Calculated properties

| Formula | Space group | Case | Theory | Remark | Result |
|---|---|---|---|---|---|
| orthorhombic Ba2CuO3 (barium copper oxide) | Immm | evaluated at temperature T = 600 K | DFT (r2SCAN) | - | lattice thermal conductivity 2.7 W/(m K); isotopically pure lattice thermal conductivity 2.7 W/(m K); lattice thermal conductivity in 100 nm grains 2.1 W/(m K); lattice thermal diffusivity 1.2 mm²/s; isochoric heat capacity 2.36 MJ/(m³ K); heat capacity weighted anharmonic linewidth percent of frequency 7.2 |
| triclinic Zn2HgMgTe3Se | P1 | - | DFT (PBEsol) | - | volume 29.1 Å³ per atom |
| wurtz-stannite AgCd2GaSe4 | Pmn21 | - | r²SCAN and r²SCAN+rVV10 | - | electronic permittivity 6.86; ionic permittivity 2.98; refractive index 2.62; birefringence 0.022; reflectance below the gap 0.200; electronic polarisability 33.4 Å³ per formula unit |
| monoclinic Rb2Np2SnSe6 (rubidium neptunium tin selenide) | C2/m | - | r²SCAN+rVV10 | - | nearest neighbours (Np–Se) 2.84 Å; nearest neighbours (Sn–Se) 3.00 Å; nearest neighbours (Rb–Se) 3.44 Å |
| tetragonal intermetallic La5Zn4In | P4/mmm | - | DFT (r2SCAN) | - | states at the Fermi level 0.90 per eV per atom |
| monoclinic MgZn2Te3 (magnesium zinc telluride) | Cc | (33-1) surface, MgZn2Te3 termination above MgZn2Te3, from the bulk band edges | hybrid DFT (HSE06) | - | surface ionization energy 5.88 eV |
| monoclinic PtPd3P (platinum palladium phosphide) | C2/m | (110) surface, 10.6 Å thin film | DFT (r2SCAN) | - | density of states within about 0.2 eV of the Fermi level 0.490 states/eV per atom |
| orthorhombic intermetallic CaRuZn | Imma | - | DFT (r2SCAN) | - | absorption of a small sphere in water (400 to 700 nm) 18 μm²/μm³; absorption of a small sphere in water (700 to 1350 nm) 5.5 μm²/μm³ |
| wurtzite AlSb | - | silicon replacing aluminum, under the most favorable growth conditions for the defect | r²SCAN+rVV10 with HSE06 band edges | - | formation energy with Fermi level at valence band top (charge +1) 0.18 eV; formation energy with Fermi level at valence band top (charge 0) 1.47 eV; formation energy with Fermi level at valence band top (charge -1) 2.78 eV; formation energy with Fermi level at valence band top (charge -2) 4.87 eV |
| monoclinic NiCu2SiO5 | C2/m | - | r²SCAN+U | - | mean on site force constant (Cu) 220 N/m; mean on site force constant (Ni) 182 N/m; mean on site force constant (Si) 689 N/m; mean on site force constant (O) 276 N/m |
| tetragonal Al2CoIr2MnZr2 | P-4m2 | - | MACE-MPA-0 (machine-learned potential) | - | bulk modulus 171 GPa |
| monoclinic ZnRhF5 (zinc rhodium fluoride) | C2/c | interstitial hydrogen atom, under the most favorable growth conditions for the defect | r²SCAN with HSE06 band edges | - | formation energy with Fermi level in mid gap 0.65 eV |
| tetragonal intermetallic Rh4CuGa5 | P4/mmm | - | DFT (r2SCAN) | - | formation energy -0.58 eV per atom |
| orthorhombic Cs2SrInSb2 (cesium strontium indium antimonide) | Ibam | antimony-121 Mössbauer spectra | r²SCAN+rVV10 | - | isomer shift against InSb (Sb) 0.39 mm/s; quadrupole coupling (Sb) 9.83 mm/s; field gradient Vzz (Sb) -22.4 ×10²¹ V/m²; field gradient's asymmetry (Sb) 0.89 |
| tetragonal FeRh4Zn2Ge (iron rhodium zinc germanide) | P4/mmm | - | DFT (r2SCAN) | metallic, and in good metals electrons carry most of the heat | bulk over shear modulus 2.23; longitudinal sound speed 5.70 km/s; transverse sound speed 3.02 km/s; mean sound speed 3.37 km/s; Debye temperature 423 K; minimum lattice thermal conductivity 1.2 W/(m K) |
| tetragonal Zr4TaN4 (zirconium tantalum nitride) | I4/m | - | PET-OMAD-S (machine-learned potential) | - | formation energy -1.72 eV per atom |
| cubic germanium telluride (100)/cubic lead sulfide (100) | - | - | r²SCAN+rVV10 | - | work of separation 0.586 J/m²; shortest distance across 2.71 Å |
| Zr6Rh2N | P21/c | - | DFT (r2SCAN) | - | states at the Fermi level per eV per atom of its element (Zr 4d) 0.78; states at the Fermi level per eV per atom of its element (Rh 4d) 0.33; states at the Fermi level per eV per atom of its element (N 2p) 0.050 |
| orthorhombic intermetallic Ba2PdZn3 | Fmmm | - | DFT (r2SCAN) | - | field gradient Vzz (Pd) 6.90 ×10²¹ V/m²; field gradient's asymmetry (Pd) 0.31; quadrupole coupling size (Pd) 110 MHz; highest NQR line (Pd) 32.4 MHz |
| CaY2HfP4 | P2/m | - | DFT (r2SCAN) | - | volume 21.8 Å³ per atom |
| HfNiIrAl | F-43m | (111) surface, ending in Hf over Ir | DFT (r2SCAN) | - | work function 2.85 eV |
| Ba2CaIn2Bi4 | C2/m | - | r²SCAN+rVV10 | - | field gradient Vzz (Ba) 1.31 ×10²¹ V/m²; field gradient's asymmetry (Ba) 0.74; quadrupole coupling size (Ba) 7.45 MHz; highest NQR line (Ba) 4.05 MHz; field gradient Vzz (Ca) 1.09 ×10²¹ V/m²; field gradient's asymmetry (Ca) 0.83 |
| Rh5In6 | Immm | - | DFT (r2SCAN) | - | interband ε2 (0.5 eV) 63; interband ε2 (0.75 eV) 34; interband ε2 (1 eV) 30; interband ε2 (1.25 eV) 26; interband ε2 (1.5 eV) 20; interband ε2 (2 eV) 13 |
| rhombohedral intermetallic RhPdPt2 | R-3m | - | DFT (r2SCAN) | - | unscreened plasma energy of free electrons 7.21 eV; least unscreened plasma energy over polarisations 6.23 eV; plasmonic quality −ε1/ε2 at 633 nm 0.96; sunlight absorbed by an opaque piece 21 %; daylight through a 10 nm film 16 %; width of hyperbolic range 0.00 eV |